{"formula": "CaRu2As2", "sg": "No. 139", "case": "free carriers (electrons)", "xc": "HSE06 + spin-orbit coupling", "Seebeck coefficient at 600 K (doping 1e+18 per cm³) [μV/K]": -2, "Seebeck coefficient at 600 K (doping 1e+19 per cm³) [μV/K]": -2, "Seebeck coefficient at 600 K (doping 1e+20 per cm³) [μV/K]": -2, "Seebeck coefficient at 600 K (doping 1e+21 per cm³) [μV/K]": -1}
{"formula": "BaGaAs", "sg": "No. 12", "xc": "r²SCAN+rVV10", "interband ε2 (0.5 eV)": 1.2, "interband ε2 (0.75 eV)": 3.4, "interband ε2 (1 eV)": 7.7, "interband ε2 (1.25 eV)": 9.7, "interband ε2 (1.5 eV)": 9.6, "interband ε2 (2 eV)": 7.3}
{"formula": "Ba2MnSbSe5", "sg": "No. 36", "xc": "r²SCAN+rVV10", "resistivity times mean free path along worst axis [×10⁻¹⁶ Ω m²]": 424, "spin polarisation of current [%]": 97}
{"formula": "Pb4S3Se", "sg": "Pmmm", "case": "neutral Pb interstitial, 32-atom cell", "xc": "r2SCAN", "theoretical gap between filled and empty levels [eV]": 0.000}